| compound | symmetry | theory | result |
|---|---|---|---|
| Al2PuBr8 | C2/c, no. 15 | r2SCAN+rVV10 | site moments (Pu) 5.56 μB |
| MoMnInC | P-3m1, no. 164 | DFT (r2SCAN) | site moments (Mn) 2.43 μB; site moments (In) -0.05 μB |
| Rb3Co2PaO6 | C2/m | r2SCAN+U | site moments (Co) 2.65 μB |
| HgCr4Se8 | F-43m | DFT (r2SCAN) | site moments (Cr) 2.83 μB |
| Ba3Lu2O7 | I4/mmm, no. 139 | DFT (r2SCAN) | site moments (Lu) 0.16 μB |
| V2FeRu3 | P4/mmm, no. 123 | DFT (r2SCAN) | site moments (V) -0.46 μB; site moments (Fe) 3.37 μB |
| CsRbPuBr6 | Cc, no. 9 | r2SCAN+U | site moments (Pu) 4.02 μB |
| Zr2CuGa3 | P63/mmc, no. 194 | DFT (r2SCAN) | site moments (Zr) 0.41 μB |
| La3GaC | C2/m | DFT (r2SCAN) | site moments (C) -0.04 μB |
| Sc6CuIn2 | P-62m, no. 189 | DFT (r2SCAN) | site moments (In) -0.06 μB |
| KHg2ZnF8 | P-1, no. 2 | DFT (r2SCAN) | site moments (Hg) 0.14 μB; site moments (Zn) 0.09 μB |
| FrTiTe2 | C2/c | r2SCAN+rVV10 | site moments (Ti) 0.89 μB; site moments (Te) -0.05 μB |